First-principles data

## FePt3 [I4/mmm]
LDA results
remark: not the ground state
cell volume V: 112.0 Å³
number of formula units Z: 2

## RuMoSi4 [P4/mmm]
r²SCAN results
cell volume V (Z = 1): 89.76 Å³

## GaHf₂N [#160]
HISS+SOC results
cell volume V (hexagonal axes, Z = 3): 184.0 Å³

## double perovskite IrLa₂O₆Zn
r²SCAN results
cell volume V: 252.0 Å³
number of formula units Z: 2
volume per atom: 12.60 Å³

## BiO₃Ti [#167]
MACE-MPA-0 (machine-learned potential) results
cell volume V (hexagonal axes, Z = 6): 375.9 Å³

## AgAuMgY [#139]
OFR2 results
cell volume V: 321.6 Å³
number of formula units Z: 4
volume per atom: 20.10 Å³

## B₂MnNaO₅ [#2]
r2SCAN+U results
cell volume V: 188.1 Å³
number of formula units Z: 2
volume per atom: 10.45 Å³

## Cd₂GeP₄Sn [#82]
r²SCAN results
cell volume V (16 atoms): 383.6 Å³

## GeSe₂Sn [#74]
PET-OMAD-S (machine-learned potential) results
cell volume V (32 atoms): 763.2 Å³

## Al₆Be₆C₃S₄Se₅ [#1]
r²SCAN results
cell volume V: 384.0 Å³
number of atoms in the cell: 24
volume per atom: 16.00 Å³

## N₄V₃Zr [#139]
r2SCAN+SOC results
cell volume V: 153.6 Å³
number of atoms in the cell: 16
volume per atom: 9.601 Å³

## ilmenite-type NaNbO₃ [#148]
r²SCAN results
cell volume V (hexagonal axes): 384.1 Å³
number of formula units Z: 6

## Na₂NbO₆Ru [#14]
r²SCAN results
cell volume V (Z = 2): 225.2 Å³
volume per atom: 11.26 Å³

## BaO₆SrTiZr [#216]
PET-OMAD-S (machine-learned potential) results
cell volume V (40 atoms): 528.2 Å³
volume per atom: 13.20 Å³

## CaNa₆O₄ [#186]
r²SCAN results
cell volume V: 319.4 Å³
number of atoms in the cell: 22

## CsPSe₃Te [#12]
r2SCAN+rVV10 results
cell volume V (24 atoms): 764.6 Å³
volume per atom: 31.86 Å³

## Ru₃Ta₅ [#123]
r²SCAN results
cell volume V (8 atoms): 130.3 Å³
volume per atom: 16.29 Å³

## Nb₂Si [#225]
LDA results
cell volume V: 211.6 Å³
number of atoms in the cell: 12
volume per atom: 17.63 Å³

## KLaZr2O6 [P4/mmm]
LDA results
cell volume V: 134.3 Å³
number of formula units Z: 1

## C₂Nb₄Pb [#166]
HSEsol results
cell volume V (hexagonal axes, 21 atoms): 315.1 Å³

## CaCd₁₅S₈Se₁₆Zn₈ [#1]
HSEsol results
cell volume V: 1197 Å³
number of atoms in the cell: 48

## At₈Cd₃Mg [#121]
rVV10 results
cell volume V: 1053 Å³
number of atoms in the cell: 24

## AgAlSe2 [Pna21]
HSE06 results
cell volume V: 398.2 Å³
number of formula units Z: 4

## NiRu [#221]
PET-OMat-S (machine-learned potential) results
cell volume V (2 atoms): 24.66 Å³